First-principles data

a thermal average over PBEsol's bands (fitted to HSE06's, with spin-orbit coupling) gives tetragonal AlGaCu2Te4 (I-4) an electron conductivity effective mass (HSE06) of 0.280 m_0.